Calculated properties

CuCo2Ti (space group P4/mmm) / r²SCAN (remark: doubtful) / unit-cell volume (Z = 1): 46.61 Å³ / volume per atom: 11.65 Å³
AuRbS (space group Cmcm) / DFT-LDA / unit-cell volume: 325.3 Å³ / number of formula units Z: 4
SrY4S5 (space group R-3m) / PET-OMat-S (machine-learned potential) / unit-cell volume (hexagonal axes): 666.2 Å³ / number of atoms in the cell: 30 / volume per atom: 22.21 Å³
Co2ZrLa (space group P4/mmm) / HSE / unit-cell volume (Z = 1): 72.51 Å³
B20 AlPt (space group P2_13) / GGA-PBEsol / unit-cell volume (Z = 4): 115.4 Å³
Zr2OSe3 (space group P2_1/m) / r2SCAN+rVV10 / unit-cell volume: 1571 Å³ / number of formula units Z: 12 / volume per atom: 21.82 Å³
ZnCu (space group Fd-3m) / HSE / unit-cell volume: 419.4 Å³ / number of formula units Z: 16 / volume per atom: 13.11 Å³
Sc2K2As2O (space group I4/mmm) / r2SCAN+rVV10 / unit-cell volume (Z = 2): 318.1 Å³ / volume per atom: 22.72 Å³
Co5Zr (space group Cmmm) / MACE-MPA-0 (machine-learned potential) / unit-cell volume: 150.5 Å³ / number of formula units Z: 2
InMgP8 (space group P-1) / r²SCAN / unit-cell volume: 200.1 Å³ / number of atoms in the cell: 10
CdLi2GeSe2S2 (space group P1) / HSE / unit-cell volume (8 atoms): 185.8 Å³ / volume per atom: 23.22 Å³
rock-salt YN (space group Fm-3m) / r²SCAN / unit-cell volume (8 atoms): 117.1 Å³
GaTh2 (space group I4/mcm) / PET-MAD-S 1.6 (machine-learned potential) / unit-cell volume: 327.9 Å³ / number of formula units Z: 4
PuSr2KBr8 (space group P2/m) / r2SCAN+rVV10 / unit-cell volume (Z = 1): 443.6 Å³
Be2SiSe4 (space group I-4) / r²SCAN / unit-cell volume: 281.0 Å³ / number of atoms in the cell: 14
anti-K2NiF4-type K4OBr2 / GGA-PBEsol / unit-cell volume (Z = 2): 424.3 Å³